Simulation summary

Calculations on TaSe₂ (P6̄m2) with r2SCAN+rVV10 yield an E_exfol of 22.6 meV/Å², an E_exfol/atom of 78 meV/atom, a Fermi-level DOS of the isolated layer of 0.46 per eV per atom, a work function W of the 2D sheet of 5.46 eV and a monolayer total magnetic moment of 0.81 μB per formula unit.
With r2SCAN+rVV10, we obtain for AmS2I2 (P-1) an E_exfol of 13.2 meV/Å², an E_exfol/atom of 64 meV/atom, a work function W of the 2D sheet of 6.13 eV and a monolayer total magnetic moment of 5 μB per formula unit.
Calculations on AgGaP2S6 (C2) (orbitals: Ag Ga P S) with r2SCAN+rVV10 yield an E_exfol of 16.8 meV/Å², a relative Ag-s weight at the valence band edge of the isolated layer of 0.00 %, an Ag-d weight at the VBM (freestanding layer) of 21 %, a relative Ga-s weight at the valence band edge of the isolated layer of 0.00 %, a proportion of gallium p states at the top of the valence band of a free-standing single layer of 0.00 % and a relative P-s weight at the valence band edge of the isolated layer of 2 %.
Calculations on Ca₂SI₂ (R3̄m) with r2SCAN+rVV10 yield an E_exfol of 12.5 meV/Å², an E_exfol/atom of 39 meV/atom and an ionization potential (IP) of the isolated layer of 6.79 eV.
Calculations on ScSe₃ (Cmcm) with optB86b-vdW yield an E_exfol of 26.8 meV/Å².
With r2SCAN+D4, we obtain for Hf₇Te₈ (P4mm) an E_exfol of 21.5 meV/Å² and an exfoliation energy E_exf (dispersion term omitted) of 8.9 meV/Å².